DFT results

With r²SCAN+DMFT at 600 K, paramagnetic, we obtain for Rh3V2O10 (space group #14) (double counting: following, bands: r2scan, kelvin: 600) a paramagnet's gap by DMFT of 0.0 eV and an electronic heat capacity coefficient γ by DMFT, per formula unit of 14.6 mJ/(mol K²).

Calculations on Sr2Ga4Al2O11 (space group R-3c) with r²SCANh yield a volume of 13 Å³/atom.

With r²SCAN, we obtain for CaCo2CP (space group #63) a mean interband ε2 from 800 to 2500 nm of 20.

With HSE06, we obtain for SrCa2I6 (space group #12) a calculated band gap of 4.5 eV.

With r²SCAN, we obtain for Ta6VMo5 (space group #71) a mean Bader basin volume (Ta) of 16.0 Å³, a mean Bader basin volume (V) of 12.4 Å³ and a mean Bader basin volume (Mo) of 18.1 Å³.

Calculations on a (0001)-oriented film of Pt2Cu (approximately 13 Å thick, with Au on the outermost Pt sites) with r²SCAN (remark: doubtful) yield a work function of 5.0 eV.

Calculations on CsKPbF6 (space group #149) with r²SCAN yield a quadrupole coupling size (K) of 3.07 MHz, a highest NQR line (K) of 1.53 MHz, a field gradient Vzz (Pb) of 5.25 ×10²¹ V/m², a field gradient's asymmetry (Pb) of 0.00, a field gradient Vzz (F) of 13.2 ×10²¹ V/m² and a field gradient's asymmetry (F) of 0.04.

Calculations on SrMgZrVO6 (space group #216) with PBEsol yield an energy of formation of -2.7 eV/atom.

Calculations on Y3AgGa2 (space group #123) with r²SCAN yield a resistivity times mean free path along worst axis of 25.5 ×10⁻¹⁶ Ω m².

Calculations on BaPd2Bi2 (space group #139) with r²SCAN+rVV10 yield an energy of formation of -0.7 eV/atom.

With rVV10, we obtain for a sheet of HfZrTi2Se8 (space group C2/m) (2 layers) a cleavage energy of 0.4 J/m2.

Calculations on Ba2Mn3O8 (space group #12) with r²SCAN+U yield an electrons per atom (filled shells, Ba 5p) of 5.8, a band centre from the valence band top (filled shells, Ba 5p) of -10.75 eV, an electrons per atom (filled shells, Mn 3d) of 4.8, a band centre from the valence band top (filled shells, Mn 3d) of -3.81 eV, an electrons per atom (filled shells, O 2p) of 5.1 and a band centre from the valence band top (filled shells, O 2p) of -2.62 eV.

Calculations on zinc-blende titanium(IV) carbide with MS-B86bl yield an energy of formation of -0.2 eV/atom. Experiment gives TiC (Fm-3m) a formation enthalpy of -184.5 kJ/mol (298 K).

Calculations on ordered Sn0.2Ge0.7Si0.1 (space group #1) with MACE-MPA-0 (machine-learned potential) yield a shear modulus (Hill average) of 30.05 GPa, a Young's modulus (Hill average) of 77.53 GPa, a highest zone-centre vibration of the computed cell of 313.7 cm⁻¹, an energy of mixing from Ge9Si and Sn9Si in the I-4 structure of 30.80 meV/atom, a Poisson's ratio (Hill average) of 0.290 and a Vickers hardness (empirical estimate) of 4.538 GPa.

Calculations on Sc5Se4S (space group I4/m) with r²SCAN yield a plasma frequency of 3.82 eV, a rms Fermi velocity of 5.50 ×10⁵ m/s, a resistivity times mean free path of 19.9 ×10⁻¹⁶ Ω m², a lowest plasma frequency of 2.56 eV, a highest plasma frequency of 5.54 eV and a resistivity times mean free path along best axis of 10.6 ×10⁻¹⁶ Ω m².

Calculations on CsAuThTe3 (space group #63) with r²SCAN+rVV10 yield an electron density of states mass of 1.8 m_e, an effective density of conduction states at 300 K of 6.1e+19 per cm³, a distance to the next conduction band of 0.00 eV, a hole mass of 0.56 m_e, a hole density of states mass of 0.95 m_e and an effective density of valence states at 300 K of 2.3e+19 per cm³.